crystal; symmetry; measured; method; K0 [GPa]
monoclinic Y6P2TeSe3; C2/m; -; DFT-r2SCAN; 78
orthorhombic Al3CuTi2; Cmmm; -; DFT-HSE06; 120
monoclinic Ru2Sm3Ge4; C2/m; -; DFT-r2SCAN; 105
Ti3HfC4; Cmmm; -; MACE-MPA-0 (machine-learned potential); 251
BaCuO2; Cmcm; BaCuO2 (Im-3m): bulk modulus 114 GPa; r2SCAN+U; 89
triclinic V2O5·3H2O; P1; -; r2SCAN+rVV10; 42
Ba2GeS4; P21/m; -; r2SCAN+rVV10; 35
monoclinic RhFeMn2Si; P21; -; DFT-r2SCAN; 148
triclinic C4F4S3; P-1; -; r2SCAN+D3(BJ); 9
orthorhombic ZnZr3S; Cmcm; -; DFT-r2SCAN; 121
WIr7; Fm-3m; -; GFN1-xTB (tight binding); 221
orthorhombic ZnSr2As; Amm2; -; r2SCAN+rVV10; 41
Pd2CuZn3Al3; P-62m; -; DFT-r2SCAN; 132
Hf7TiO16; P2; -; DFT-r2SCAN; 191
MoSi2-type Ti2Zn; I4/mmm; -; DFT-r2SCAN; 122
triclinic Ga4Hf12Y6N9; P-1; -; DFT-r2SCAN; 154